| crystal | symmetry | method | result |
|---|---|---|---|
| Ni$_{3}$MoAl$_{2}$B$_{4}$ | Cm, monoclinic | GGA-PBEsol | conventional cell volume 194.9 Å³; number of atoms in the cell 20 |
| RuCoNiSi$_{6}$ | P3m1, trigonal | GGA-PBEsol | conventional cell volume (9 atoms) 120.5 Å³; volume per atom 13.39 Å³ |
| LaBiO$_{3}$ | R3c, rhombohedral | r²SCAN | conventional cell volume (hexagonal axes, 30 atoms) 513.9 Å³ |
| NaBiF4 | R-3m | GGA-PBE | conventional cell volume (hexagonal axes, 18 atoms) 282.4 Å³ |
| wurtzite GaN | P6$_{3}$mc, hexagonal | PET-MAD-S 1.6 (machine-learned potential) | conventional cell volume 45.48 Å³; number of formula units Z 2 |
| Cs$_{2}$NiBrCl$_{5}$ | I4mm, tetragonal | GGA-PBEsol | conventional cell volume (Z = 2) 520.9 Å³; volume per atom 28.94 Å³ |
| Ti$_{5}$Ni$_{4}$Ru | P4/mmm, tetragonal | r²SCAN | conventional cell volume 135.7 Å³; number of atoms in the cell 10 |
| ordered In$_{0.25}$Ga$_{0.75}$N | Pmn2$_{1}$, orthorhombic | r²SCAN | conventional cell volume 197.4 Å³; number of atoms in the cell 16; volume per atom 12.34 Å³ |
| Y$_{2}$MgNiO$_{6}$ | P2$_{1}$/c, monoclinic | r²SCAN+U | conventional cell volume 213.2 Å³; number of formula units Z 2 |
| Sc$_{3}$ZrMn$_{8}$ | P1, triclinic | r²SCAN | conventional cell volume (Z = 1) 200.3 Å³ |
| CuSi2P3 | Cm | vdW-DF-C09 | conventional cell volume 217.0 Å³; number of formula units Z 2; volume per atom 18.08 Å³ |
| Ga$_{2}$CO | P$\bar{4}$m2, tetragonal | SCAN+rVV10 | conventional cell volume (Z = 1) 48.13 Å³ |
| K$_{2}$TcI$_{6}$ | Fm$\bar{3}$m, cubic | r²SCAN+rVV10 | conventional cell volume (36 atoms) 1397 Å³ |
| La$_{2}$CoRuO$_{6}$ | P2$_{1}$/c, monoclinic | PET-OMat-S (machine-learned potential) | conventional cell volume 253.9 Å³; number of atoms in the cell 20 |
| Al$_{5}$N$_{4}$ | P3m1, trigonal | r²SCAN | conventional cell volume (Z = 8) 808.6 Å³; volume per atom 11.23 Å³ |
| AlBN2 | Cm | r²SCAN+rVV10 | conventional cell volume (Z = 2) 71.43 Å³ |